First-principles data

At the DFT-r2SCAN level, FrRb2TaTe4 (I-42m) shows a cell volume V (16 atoms) of 742.0 Å³ and a volume per atom of 46.37 Å³.
According to DFT-PBEsol, Mn$_{2}$C (No. 58) has a cell volume V (6 atoms) of 55.95 Å³.
At the TM level, ordered Mg$_{0.8}$Cd$_{0.2}$Se (No. 160) shows a cell volume V (hexagonal axes) of 792.4 Å³, a number of atoms in the cell of 30 and a volume per atom of 26.41 Å³.
According to r²SCAN+rVV10, K$_{2}$Nb$_{3}$Tc$_{3}$Te$_{6}$ (No. 174) has a cell volume V (14 atoms) of 372.4 Å³ and a volume per atom of 26.60 Å³.
At the EAM (force field) level, AlCu (No. 221) shows a cell volume V of 27.99 Å³ and a number of formula units Z of 1.
According to DFT-r2SCAN, B19 MoIr (No. 51) has a cell volume V (Z = 2) of 58.92 Å³ and a volume per atom of 14.73 Å³.
According to DFT-r2SCAN, La$_{3}$YPo$_{4}$ (No. 221) has a cell volume V (Z = 1) of 284.7 Å³ and a volume per atom of 35.59 Å³.
According to DFT-r2SCAN, Ba3Ir2O9 (R-3m) has a cell volume V (hexagonal axes) of 587.2 Å³, a number of atoms in the cell of 42 and a volume per atom of 13.98 Å³.
According to DFT (LDA), Ba$_{2}$BiNbO$_{6}$ (No. 123) has a cell volume V of 154.7 Å³, a number of formula units Z of 1 and a volume per atom of 15.47 Å³.
According to optB88-vdW, LaSc3As4 (Pm-3m) has a cell volume V of 187.6 Å³ and a number of atoms in the cell of 8.
At the TM level, WNi$_{7}$ (No. 225) (remark: doubtful) shows a cell volume V (32 atoms) of 354.0 Å³.
According to DFT-r2SCAN, MgAl2O4 (I-4) has a cell volume V (14 atoms) of 168.8 Å³.